## Sr<sub>2</sub>MgPt<sub>2</sub>Al (space group No. 72)
r2SCAN meta-GGA results
bare plasma frequency ω<sub>pl</sub>: 3.65 eV
root-mean-square Fermi velocity: 4.84 ×10⁵ m/s
product of resistivity and mean free path: 20.1 ×10⁻¹⁶ Ω m²
ω<sub>p</sub>,min: 2.27 eV
maximum plasma frequency: 4.22 eV
product of bulk resistivity and mean free path (ρ<sub>0λ</sub>) along the optimal axis: 15.5 ×10⁻¹⁶ Ω m²

## YFe<sub>5</sub>Al<sub>7</sub> (space group No. 44)
r2SCAN meta-GGA results
bare plasma frequency ω<sub>pl</sub>: 3.05 eV
root-mean-square Fermi velocity: 3.66 ×10⁵ m/s
product of resistivity and mean free path: 22.0 ×10⁻¹⁶ Ω m²
ω<sub>p</sub>,min: 2.31 eV
maximum plasma frequency: 3.75 eV
product of bulk resistivity and mean free path (ρ<sub>0λ</sub>) along the optimal axis: 15.9 ×10⁻¹⁶ Ω m²

## Pd<sub>8</sub>ZnSi<sub>2</sub> (space group No. 12)
r2SCAN meta-GGA results
bare plasma frequency ω<sub>pl</sub>: 4.75 eV
root-mean-square Fermi velocity: 5.78 ×10⁵ m/s
product of resistivity and mean free path: 13.3 ×10⁻¹⁶ Ω m²
ω<sub>p</sub>,min: 4.55 eV
maximum plasma frequency: 4.89 eV
product of bulk resistivity and mean free path (ρ<sub>0λ</sub>) along the optimal axis: 12.8 ×10⁻¹⁶ Ω m²

## Sr<sub>4</sub>MgGa<sub>2</sub> (space group No. 166)
r2SCAN meta-GGA results
bare plasma frequency ω<sub>pl</sub>: 1.98 eV
root-mean-square Fermi velocity: 2.79 ×10⁵ m/s
product of resistivity and mean free path: 40.3 ×10⁻¹⁶ Ω m²
ω<sub>p</sub>,min: 1.92 eV
maximum plasma frequency: 2.00 eV
product of bulk resistivity and mean free path (ρ<sub>0λ</sub>) along the optimal axis: 39.1 ×10⁻¹⁶ Ω m²

## Ba6PSe2Cl3 (space group C2/m)
r²SCAN+rVV10 results
bare plasma frequency ω<sub>pl</sub>: 3.25 eV
root-mean-square Fermi velocity: 6.43 ×10⁵ m/s
product of resistivity and mean free path: 30.6 ×10⁻¹⁶ Ω m²
ω<sub>p</sub>,min: 3.15 eV
maximum plasma frequency: 3.35 eV
product of bulk resistivity and mean free path (ρ<sub>0λ</sub>) along the optimal axis: 29.1 ×10⁻¹⁶ Ω m²

## Ti<sub>6</sub>NbPt<sub>5</sub> (space group No. 10)
r2SCAN meta-GGA results
bare plasma frequency ω<sub>pl</sub>: 2.97 eV
root-mean-square Fermi velocity: 2.94 ×10⁵ m/s
product of resistivity and mean free path: 17.8 ×10⁻¹⁶ Ω m²
ω<sub>p</sub>,min: 2.04 eV
maximum plasma frequency: 3.50 eV
product of bulk resistivity and mean free path (ρ<sub>0λ</sub>) along the optimal axis: 14.3 ×10⁻¹⁶ Ω m²

## RhIrCu (space group P63mc)
r2SCAN meta-GGA results
bare plasma frequency ω<sub>pl</sub>: 6.07 eV
root-mean-square Fermi velocity: 4.85 ×10⁵ m/s
product of resistivity and mean free path: 7.03 ×10⁻¹⁶ Ω m²
ω<sub>p</sub>,min: 5.20 eV
maximum plasma frequency: 6.46 eV
product of bulk resistivity and mean free path (ρ<sub>0λ</sub>) along the optimal axis: 6.42 ×10⁻¹⁶ Ω m²

## La6ScMg5 (space group Cmmm)
r2SCAN meta-GGA results
bare plasma frequency ω<sub>pl</sub>: 2.38 eV
root-mean-square Fermi velocity: 2.57 ×10⁵ m/s
product of resistivity and mean free path: 23.9 ×10⁻¹⁶ Ω m²
ω<sub>p</sub>,min: 2.34 eV
maximum plasma frequency: 2.41 eV
product of bulk resistivity and mean free path (ρ<sub>0λ</sub>) along the optimal axis: 23.0 ×10⁻¹⁶ Ω m²